Simulation summary

Formula  Symmetry  Method  Remark  Result
L10 platinum manganese  -  HSE06  -  unit cell volume (2 atoms) 30.20 Å³; volume per atom 15.10 Å³
ordered BaSe0.5Te0.5  P4/nmm, tetragonal  MACE-MPA-0 (machine-learned potential)  -  cell volume (8 atoms) 381.5 Å³
CdHgV2O6  P1  rev-vdW-DF2  -  unit cell volume 152.8 Å³; number of formula units Z 1
Mg4Al3GaS10  Cm, monoclinic  r2SCAN+D3(BJ)  -  unit cell volume 707.1 Å³; number of formula units Z 2
CSi3  Cmcm, orthorhombic  PET-OMat-S (machine-learned potential)  -  cell volume 240.5 Å³; number of formula units Z 4
NbMoIr2Co4  Cmmm, orthorhombic  GGA-PBEsol  -  cell volume (Z = 2) 199.6 Å³; volume per atom 12.48 Å³
AgZn2InO4  I-42m, tetragonal  r²SCAN  -  unit cell volume 220.2 Å³; number of atoms in the cell 16; volume per atom 13.76 Å³
Cs2LiDyBr6  P4/mmm, tetragonal  GGA-PBEsol  -  unit-cell volume (Z = 1) 330.4 Å³
MgCd2Se2Te  Cmc21  LDA  -  cell volume V (24 atoms) 678.6 Å³; volume per atom 28.27 Å³
Zn5S2Se2Te  R3m  r²SCAN  -  unit cell volume (hexagonal axes) 676.3 Å³; number of atoms in the cell 30
Cs2TlVSe4  I-42m, tetragonal  mBEEF  -  conventional cell volume (Z = 2) 603.5 Å³; volume per atom 37.72 Å³
ordered CsVBr2.5Cl0.5  Amm2, orthorhombic  r2SCAN+rVV10  not the ground state  cell volume V (20 atoms) 611.3 Å³